Computed values

Within r²SCAN, Hf3C2O in C2/m (remark: metallic, and in good metals electrons carry most of the heat) is found to have an electronic thermal conductivity from the Wiedemann–Franz law at 300 K of 30 W/(m K), a Pugh ratio (K/G) of 1.44, a longitudinal sound velocity of 5.87 km s⁻¹, a speed of sound (transverse waves) of 3.52 km s⁻¹, an average acoustic velocity of 3.90 km s⁻¹, a characteristic Debye temperature Θ of 503 K and a κL,min of 1.3 W/(m K).

Within r2SCAN+rVV10 with HSE06 band edges, O_Br in NaBr·2H₂O in #14 (Δμ at the growth limit of lowest defect ΔHf) (remark: further charges may be stable) is found to have a formation energy with the Fermi level at midgap of 1.57 eV.

Within GGA-PBEsol, Mn₄SSe₃ in #38 (remark: not the ground state) is found to have a volume per atom of 23.5 Å^3/atom.

Within r2SCAN + SOC, conduction-band electrons in Be₂GeSiAs₄ in #82 (remark: The undoped crystal's own electrons and holes change the coefficient by 10 μV/K or more up to 10¹⁸ per cm³ at 900 K, and the second set's often at heavier doping and lower temperature too. Those values hang on the gap, and on giving electrons and holes the same relaxation time. r2SCAN usually makes a gap too narrow. HSE06 gives these bands a gap of 1.15 eV) is found to have a Seebeck coefficient α for a doping density of 1e+18/cm³ at 300 K of -348 μV K⁻¹, a Seebeck coefficient α for a doping density of 1e+19/cm³ at 300 K of -165 μV K⁻¹ and a Seebeck coefficient α for a doping density of 1e+20/cm³ at 300 K of -50 μV K⁻¹.

hexagonal close-packed zinc was studied in BLYP (remark: it relaxed far from the starting structure), where its modulus of elasticity in shear (isotropic) equals 20.6 GPa, its Young's modulus (isotropic average) equals 51.7 GPa, its isotropic Poisson's ratio equals 0.252, its elastic tensor component C11 equals 135 GPa and its elastic tensor component C12 equals 39.3 GPa. In experiments on it, the shear modulus is 37.3 GPa (hcp), the Young's modulus is 94 GPa (hcp), the Poisson's ratio is 0.257 (hcp, polycrystal), the C11 is 163.5 GPa (single crystal) and the C12 is 34.2 GPa (single crystal, 298 K, adiabatic).

Within r2SCAN+U+rVV10, Cr₂Cu₃F₁₇ in #2 is found to have a largest atomic magnetic moment of 1.54 μ_B, a magnetisation μ0M of 0.00 T and an energy advantage of parallel spin alignment over the best alternative arrangement of -48 meV per magnetic atom.

Within r2SCAN with HSE06's shift, amorphous As39Ge24Se37 (remark: a learned potential made the glass; this method failed a lab check: Tauc gap, between like materials) is found to have a theoretical optical band gap Eg from the Tauc plot of 1.006 eV.

Ni₅Ce₂C₃ in #127 was studied in r²SCAN, where its ΔHf equals -0.31 eV atom⁻¹.

Within MS2, Ca₁₀Ge₁₆B₆O₅₁ in #32 is found to have a ΔHf of -2.33 eV atom⁻¹.

Cl_O in InScO₃ in #148 (Δμ at the growth limit of lowest defect ΔHf) was studied in r2SCAN with HSE06 band edges, where its formation energy with the Fermi level at midgap equals 1.45 eV.

Within r2SCAN + SOC, InNi₃N in #221 (remark: The undoped crystal's own electrons and holes change the coefficient by 10 μV/K or more up to 10²¹ per cm³ at 300 K, up to 10²¹ at 600 K and up to 10²¹ at 900 K, and the second set's often at heavier doping and lower temperature too. Those values hang on the overlap, and on giving electrons and holes the same relaxation time. r2SCAN can close a real gap. HSE06 gives these bands no gap) is found to have a carrier concentration n = p in the undoped material at 300 K of 2e+21 cm⁻³, a carrier concentration n = p in the undoped material at 600 K of 2.1e+21 cm⁻³ and a carrier concentration n = p in the undoped material at 900 K of 2.4e+21 cm⁻³.

1T-PtS2 in P-3m1 was studied in r2SCAN+D4, where its shear modulus of elasticity equals 33 GPa and its Young modulus equals 80 GPa.

Within MACE-MPA-0 (machine-learned potential), Al₃PtY₄ in #25 (biaxially strained by -3% in the (010) plane) is found to have an E(ε) − E(0) of 11.89 meV/atom and an average in-plane stress (tensile positive) of -2.812 GPa.

TiCuAg in P63/mmc was studied in HISS, where its N(E) within ~0.4 eV of EF equals 0.566 states/eV per atom, its frequency of the highest optical mode at Γ in the computed cell equals 224.9 cm-1 and its formation energy referenced to the P6/mmm phases of TiCu₂ and TiAg₂ equals 19.35 meV/atom.

NbTa₃Li₄O₁₂ in #146 was studied in r²SCAN, where its theoretical band gap of the nonpolar reference structure equals 3.50 eV.

As on P's site in Ca3Si8P14 in P21/c (site 4e at 0.41 0.1 0.29, in the growth that favours it most) was studied in r2SCAN with HSE06 band edges, where its formation energy with the Fermi level at midgap equals -0.08 eV.

LaBN₂ in #2 (calculated at 300 K) was studied in r²SCAN, where its lattice thermal conductivity along the a axis equals 3.8 W/(m K), its b-axis lattice thermal conductivity equals 3.3 W/(m K) and its lattice thermal conductivity along the c axis equals 4.3 W/(m K).

CaAl2O4 in P21/m was studied in PBE0, where its net magnetization equals 0.00 μB/atom.

Zn₂MgSr₂ in #15 was studied in r²SCAN, where its nearest-neighbour spacing d(Zn–Zn) equals 2.57 Å, its NN Mg–Zn separation equals 2.95 Å and its NN Sr–Zn separation equals 3.36 Å.

Within r²SCAN, CuTi₆Se₂ in #189 is found to have a ΔHf of -0.63 eV atom⁻¹.

Hf₂LaF₁₁ in #72 was studied in r²SCAN, where its averaged La self-IFC equals 222 N/m, its averaged Hf self-IFC equals 489 N/m and its averaged F self-IFC equals 124 N/m.

Within GGA-PBEsol, potassium hexafluororuthenate(V) (KRuF₆) in #149 is found to have a lowest Γ-point phonon frequency excluding acoustic modes (imaginary reported as negative) of 23.04 cm-1.

Within r²SCAN, orthorhombic perovskite strontium zirconate in #62 (strained +2.25% in shear between [010] and [100]) is found to have an E(ε) − E(0) of 2.062 meV/atom and a shearing stress (τ) of 2.114 GPa.

Within r2SCAN+rVV10, Y5CoSb2 in Pnma is found to have a single-crystal elastic constant C44 of 55.0 GPa, a single-crystal elastic constant C55 of 32.9 GPa and a single-crystal elastic constant C66 of 51.4 GPa.